First-principles data

Formula, Symmetry, System, Theory, Remark, Result
Ga2 Ir1 O5, R-3m, -, r²SCAN, the magnetic order is undecided, largest atom-resolved magnetic moment 0.08 μB; magnetization 0.02 T; absolute spin polarisation at the Fermi level 0.00 %; FM stabilisation energy against the most favourable competing order 1 meV per magnetic atom
LiIrAg2H6, P-3m1, -, r²SCAN, -, mean atomic volume 12.2 Å³/atom
Br7 Fe1 Se1, Pc, -, r2SCAN+U+rVV10, -, V_zz at the Fe nucleus 1.23 ×10²¹ V/m²; η_Q(Fe) 0.50; V_zz at the Se nucleus -17.9 ×10²¹ V/m²; η_Q(Se) 0.25
C40 vanadium disilicide, -, -, r²SCAN, -, V_zz at the V nucleus -2.54 ×10²¹ V/m²; η_Q(V) 0.16; magnitude of C_Q(V) 3.19 MHz; highest V NQR frequency 0.682 MHz; V_zz at the Si nucleus -1.93 ×10²¹ V/m²; η_Q(Si) 0.32
Ba4 Bi2 Te1(301), I-42d, -, r2SCAN+rVV10, -, surface energy γ 0.64 J/m2
C9H9BrN2O4, P-1, -, r2SCAN+rVV10, -, shear modulus μ 3.5 GPa; Young's modulus E 9.8 GPa; ν 0.38; D_calc 1.87 g cm⁻³; bulk modulus 10.2 GPa; universal anisotropic index 8.8
Ag2 Nb4 O11, Cc, at 300 K, r²SCAN, -, ω at 50% κ_ph accumulation 99 cm-1; ω at 90% κ_ph accumulation 370 cm-1
Cl4 Cs1 Tl3, Cmmm, -, r2SCAN+rVV10, -, energy above the convex hull 51 meV atom⁻¹; cohesive energy E_c 3.08 eV per atom; D_calc 5.36 g cm⁻³; DFT+SOC formation energy -1.378 eV per atom